Simulation summary

Formula & Space group & System & Method & Remark & Magnetization M [μB/atom] \\
\hline
GaAlN2 & Pna21 & - & DFT (r2SCAN) & - & 0.00 \\
HfZrSe2S2 & P3m1 & - & r2SCAN+rVV10 & - & 0.00 \\
tetragonal Au7Co & I4/mmm & - & DFT (r2SCAN) & not the ground state & 0.25 \\
Cs2MgMnF6 & P4/mmm & - & rSCAN & - & 0.50 \\
trigonal Pu2NaCs3Br9 & P-3m1 & - & r2SCAN+rVV10 & - & 0.73 \\
monoclinic Mo3HfO6 & P2_1/c & - & DFT (r2SCAN) & - & 0.01 \\
monoclinic URbOSe2 & P2_1/m & - & r2SCAN+rVV10 & - & 0.00 \\
monoclinic CuRbAsCl6 & C2 & - & r2SCAN+U+rVV10 & - & 0.11 \\
KGe3As3 & Pnma & - & r2SCANh & - & 0.00 \\
CaYNTe & R3m & - & r2SCAN+rVV10 & - & 0.00 \\
monoclinic Bi2Ge3Te6 & Cm & - & r2SCAN+rVV10 & - & 0.00 \\
orthorhombic Pt5RuNi6 & Immm & - & DFT (r2SCAN) & - & 0.74 \\
tetragonal Cu2PtFe(100) slab & I-4m2 & film thickness 5.5 Å & r2SCAN+rVV10 & - & 0.91 \\
rhombohedral Ca3P2O8 & R-3m & - & DFT (r2SCAN) & - & 0.00 \\
tetragonal Ni5Fe4 & I4/m & - & DFT (r2SCAN) & - & 1.65 \\
rhombohedral Bi3Po2Te2 & R-3m & - & r2SCAN+rVV10 & - & 0.00 \\